Calculated properties

Crystal & Symmetry & Functional & Pressure coefficient of the band gap dE_g/dP [meV/GPa] & Theoretical band gap volume deformation potential [eV] & Theoretical a$_{V}$ (lowest direct gap) [eV] & Relative change in magnetic moment per unit volumetric strain, (dM/M)/(dV/V) & Bulk modulus [GPa] \\
\hline
C$_{13}$H$_{14}$Cl$_{2}$CoN$_{2}$ & P2$_{1}$/m, No. 11 & r2SCAN+rVV10 & -45.7 & 0.55 & 0.50 & 0.01 & 11.9 \\
Fe1 Na3 O12 S3 & R$\bar{3}$, No. 148 & r2SCAN+U & 21.6 & -0.97 & -0.97 & 0.00 & 44.8 \\